Compound	Symmetry	System	Theory	Result
GaN	-	pair made of Ga-site Ca and Ga-site Ca	hybrid DFT (HSE06)	net spin moment at charge -1 1 μ_B; net spin moment at charge -2 0 μ_B
BiCrBr₆	No. 5	-	MGGAC	net magnetization 0.38 Bohr magnetons per atom
trirutile MgTa₂O₆	-	-	DFT (r2SCAN)	density-of-states mass of conduction electrons 4.7 m0; N_c at 300 K 2.6e+20 cm^-3; energy separation between the two lowest conduction bands 0.40 eV; hole effective mass 2.0 m0; valence band DOS mass 2.0 m0; effective valence band density of states (300 K) 7e+19 cm^-3
La3NbO7	Cmcm	+2.4% uniaxial strain along [010], other dimensions held	hybrid DFT (HSE06)	average nearest-neighbor distance 2.164 angstrom; shortest bond length from Nb to its first coordination sphere 1.991 angstrom; longest Nb bond length in the first coordination shell 1.991 angstrom